DFT results

Al2Cu (P-3m1) was studied in PBEsol, where its unit cell volume (Z = 1) equals 42.97 Å³.
AlInPSb (P2_1/m) was studied in OFR2, where its unit cell volume (8 atoms) equals 180.5 Å³ and its volume per atom equals 22.56 Å³.
Ni3CoTa2 (R-3m) was studied in HSE06, where its unit cell volume (hexagonal axes, 18 atoms) equals 225.2 Å³.
Within r2SCAN, Al16Rh7Li6 (Fm-3m) is found to have a cell volume of 1785 Å³, a number of atoms in the cell of 116 and a volume per atom of 15.39 Å³.
Within r2SCAN, GaCo5Mn6 (Cm) is found to have a unit cell volume (Z = 2) of 286.3 Å³ and a volume per atom of 11.93 Å³.
Within LDA, CdCa2O2I2 (C2/m) is found to have a volume of the unit cell (14 atoms) of 308.9 Å³.
Within r²SCAN+D3(BJ), ScSF (Pmmn) is found to have a unit cell volume (Z = 2) of 110.8 Å³.
CsGaSe2 (C2/c) was studied in SCAN+rVV10, where its cell volume (16 atoms) equals 534.1 Å³.